| crystal | symmetry | functional | result |
|---|---|---|---|
| LaRuAs₂ | I4/mmm | r²SCAN | orbital-resolved DOS at EF for La 5d (eV⁻¹ per La atom) 0.34; orbital-resolved DOS at EF for La 4f (eV⁻¹ per La atom) 0.061; orbital-resolved DOS at EF for Ru 4d (eV⁻¹ per Ru atom) 0.40; orbital-resolved DOS at EF for As 4s (eV⁻¹ per As atom) 0.018; orbital-resolved DOS at EF for As 4p (eV⁻¹ per As atom) 0.19 |
| Ti₄Mn₃Ga | Pmmm | r²SCAN | orbital-resolved DOS at EF for Ti 3d (eV⁻¹ per Ti atom) 0.63; orbital-resolved DOS at EF for Mn 3d (eV⁻¹ per Mn atom) 0.91; orbital-resolved DOS at EF for Ga 4s (eV⁻¹ per Ga atom) 0.024; orbital-resolved DOS at EF for Ga 4p (eV⁻¹ per Ga atom) 0.19 |
| RhAsO₄ | Cmmm | r²SCAN | orbital-resolved DOS at EF for Rh 4d (eV⁻¹ per Rh atom) 0.24; orbital-resolved DOS at EF for As 4s (eV⁻¹ per As atom) 0.019; orbital-resolved DOS at EF for As 4p (eV⁻¹ per As atom) 0.002; orbital-resolved DOS at EF for O 2p (eV⁻¹ per O atom) 0.045 |
| Ni5S8 | F-43m | r²SCAN | orbital-resolved DOS at EF for Ni 3d (eV⁻¹ per Ni atom) 0.41; orbital-resolved DOS at EF for S 3p (eV⁻¹ per S atom) 0.38 |